Compound & Symmetry & System & Method & Remark & Result \\
\hline
anatase TiO2 & I41/amd & interstitial Zn & DD-RSH-CAM & further charges may be stable & (2+/+) defect level above the top of the valence band 3.98 eV \\
Nd3Ir & Pnma & 193Ir Mössbauer spectrum & r2SCAN & - & Ir IS vs. Ir metal 2.63 mm/s \\
glassy Fe$_{39}$Co$_{31}$B$_{20}$Si$_{10}$ & - & - & r2SCAN & a learned potential made the glass & c$_v$ (harmonic, 500 K) 0.521 J/(g K); c$_v$ (harmonic, 600 K) 0.532 J/(g K) \\
Sr2CaWO6 & P21/c & (001) surface, ending in O over 2 Sr, from the bulk band edges & HSE06 & - & surface ionization potential (IP) 5.55 eV \\
Y$_2$MnAl$_3$ & R-3m, rhombohedral & - & r2SCAN & - & maximum local moment m$_{max}$ 3.73 μB; magnetic polarization J 0.34 T; absolute value of the spin polarization at E$_F$ 35 %; ferromagnetic stabilization energy relative to the lowest competing magnetic order 7 meV per magnetic atom \\
Ge$_2$Si$_2$C & Cm, monoclinic & (010) face, 5.4 Å thin film & r2SCAN & - & average nearest-neighbor distance ⟨d$_{NN}$⟩ 2.037 Å; extent of the slab's atomic coordinates along the surface normal 4.581 Å; min. internuclear distance 1.778 Å \\
BaZn$_2$(SeO$_3$)$_2$Cl$_2$ & R-3m, rhombohedral & - & r2SCAN & - & E$_{form}$ -1.61 eV atom⁻¹ \\
CoNi$_2$Pt & I-4m2, tetragonal & - & r2SCAN & - & E$_{form}$ -0.09 eV atom⁻¹ \\